Simulation summary

RbNaZn2P2 in P-3m1, O on P's site, in the growth that favours it most | r2SCAN with HSE06 band edges | charge-state +1 formation energy (E<sub>F</sub> at the VB maximum) 1.69 eV
monoclinic Mo<sub>4</sub>Y<sub>2</sub>O<sub>15</sub> in No. 14, Mo<sub>i</sub>, at the chemical potential limit most favorable to the defect | r2SCAN with HSE06 band edges | charge-state +6 formation energy (E<sub>F</sub> at the VB maximum) -8.30 eV | charge-state +5 formation energy (E<sub>F</sub> at the VB maximum) -7.92 eV | charge-state +4 formation energy (E<sub>F</sub> at the VB maximum) -6.76 eV | charge-state +3 formation energy (E<sub>F</sub> at the VB maximum) -5.07 eV | charge-state +2 formation energy (E<sub>F</sub> at the VB maximum) -1.82 eV
monoclinic SrSi<sub>7</sub>N<sub>10</sub> in No. 7, S<sub>N</sub>, Wyckoff site 2a, (x, y, z) = (0.2, 0.16, 0.33), atomic chemical potentials minimizing the defect formation energy | r2SCAN with HSE06 band edges | charge-state +1 formation energy (E<sub>F</sub> at the VB maximum) -0.27 eV | charge-state 0 formation energy (E<sub>F</sub> at the VB maximum) 3.73 eV | charge-state -1 formation energy (E<sub>F</sub> at the VB maximum) 7.04 eV
monoclinic ZrAc<sub>2</sub>Cs<sub>2</sub>Se<sub>6</sub> in No. 12, Hf<sub>Ac</sub>, at the chemical potential limit most favorable to the defect | r2SCAN+rVV10 with HSE06 band edges (remark: further charges may be stable) | charge-state +2 formation energy (E<sub>F</sub> at the VB maximum) -1.59 eV | charge-state +1 formation energy (E<sub>F</sub> at the VB maximum) -1.60 eV | charge-state 0 formation energy (E<sub>F</sub> at the VB maximum) 0.72 eV
monoclinic Zn<sub>2</sub>Te<sub>3</sub>O<sub>8</sub> in No. 15, Li<sub>Zn</sub>, at the chemical potential limit most favorable to the defect | r2SCAN with HSE06 band edges (remark: further charges may be stable) | charge-state +1 formation energy (E<sub>F</sub> at the VB maximum) 0.29 eV | charge-state 0 formation energy (E<sub>F</sub> at the VB maximum) 1.37 eV | charge-state -1 formation energy (E<sub>F</sub> at the VB maximum) 2.29 eV
GaAl3Sb4 in P-43m, Ga vacancy, in the growth that favours it most | r2SCAN+rVV10 with HSE06 band edges (remark: further charges may be stable) | charge-state -3 formation energy (E<sub>F</sub> at the VB maximum) 4.40 eV
orthorhombic Ti<sub>3</sub>O<sub>3</sub>N<sub>2</sub> in No. 63, N<sub>i</sub>, in equilibrium with the host's decomposition products | r2SCAN with HSE06 band edges (remark: further charges may be stable) | charge-state +1 formation energy (E<sub>F</sub> at the VB maximum) 1.42 eV | charge-state 0 formation energy (E<sub>F</sub> at the VB maximum) 2.77 eV
CdSO4·H2O in P21/c, point defect Ag_Cd, under the most favorable growth conditions for the defect | r2SCAN with HSE06 band edges | charge-state 0 formation energy (E<sub>F</sub> at the VB maximum) 0.68 eV | charge-state -1 formation energy (E<sub>F</sub> at the VB maximum) 3.03 eV
tetragonal SnTiO<sub>4</sub> in No. 109, Cr<sub>Sn</sub>, at the chemical potential limit most favorable to the defect | r2SCAN with HSE06 band edges | charge-state +2 formation energy (E<sub>F</sub> at the VB maximum) -1.74 eV | charge-state +1 formation energy (E<sub>F</sub> at the VB maximum) -0.84 eV | charge-state 0 formation energy (E<sub>F</sub> at the VB maximum) 0.32 eV | charge-state -1 formation energy (E<sub>F</sub> at the VB maximum) 1.98 eV
Li3AlF6 in Pna21, interstitial H, in the growth that favours it most | r2SCAN with HSE06 band edges | charge-state +1 formation energy (E<sub>F</sub> at the VB maximum) -3.57 eV | charge-state 0 formation energy (E<sub>F</sub> at the VB maximum) 3.79 eV | charge-state -1 formation energy (E<sub>F</sub> at the VB maximum) 9.87 eV
tetragonal BeZnSe<sub>2</sub> in No. 122, Se<sub>Zn</sub>, at the chemical potential limit most favorable to the defect | r2SCAN with HSE06 band edges | charge-state +2 formation energy (E<sub>F</sub> at the VB maximum) 0.95 eV | charge-state +1 formation energy (E<sub>F</sub> at the VB maximum) 1.16 eV | charge-state 0 formation energy (E<sub>F</sub> at the VB maximum) 1.93 eV | charge-state -1 formation energy (E<sub>F</sub> at the VB maximum) 4.01 eV | charge-state -2 formation energy (E<sub>F</sub> at the VB maximum) 6.46 eV
tetragonal PdB<sub>2</sub>O<sub>4</sub> in No. 122, Va<sub>O</sub>, Wyckoff 8d, x = 0.25, y = 0.25, z = 0.12, optimal growth conditions for forming this defect | r2SCAN with HSE06 band edges (remark: further charges may be stable) | charge-state +2 formation energy (E<sub>F</sub> at the VB maximum) 0.85 eV | charge-state +1 formation energy (E<sub>F</sub> at the VB maximum) 1.68 eV | charge-state 0 formation energy (E<sub>F</sub> at the VB maximum) 4.02 eV
monoclinic ordered CuGaSe<sub>0.5</sub>S<sub>1.5</sub> in No. 5, Va<sub>S</sub>, 4c site at fractional coordinates (0.25, 0.24, 0.25), growth optimized for forming this defect | r2SCAN with HSE06 band edges (remark: further charges may be stable) | charge-state 0 formation energy (E<sub>F</sub> at the VB maximum) 1.70 eV | charge-state -1 formation energy (E<sub>F</sub> at the VB maximum) 3.16 eV | charge-state -2 formation energy (E<sub>F</sub> at the VB maximum) 4.94 eV
β-Ga2O3 in C2/m, C on Ga's site, site 4i at 0.09 0 0.29, in the growth that favours it most | r2SCAN with HSE06 band edges (remark: further charges may be stable) | charge-state +1 formation energy (E<sub>F</sub> at the VB maximum) -0.97 eV | charge-state 0 formation energy (E<sub>F</sub> at the VB maximum) 3.18 eV | charge-state -1 formation energy (E<sub>F</sub> at the VB maximum) 7.92 eV
rhombohedral Al<sub>4</sub>CdSb<sub>4</sub>S in No. 160, H<sub>i</sub>, at the chemical potential limit most favorable to the defect | r2SCAN+rVV10 with HSE06 band edges | charge-state +1 formation energy (E<sub>F</sub> at the VB maximum) 1.29 eV | charge-state -1 formation energy (E<sub>F</sub> at the VB maximum) 2.24 eV
monoclinic MgBa<sub>2</sub>Si<sub>2</sub>O<sub>7</sub>, Mg<sub>Ba</sub>, at the chemical potential limit most favorable to the defect | r2SCAN with HSE06 band edges | charge-state 0 formation energy (E<sub>F</sub> at the VB maximum) 1.89 eV | charge-state -1 formation energy (E<sub>F</sub> at the VB maximum) 7.55 eV | charge-state -2 formation energy (E<sub>F</sub> at the VB maximum) 13.96 eV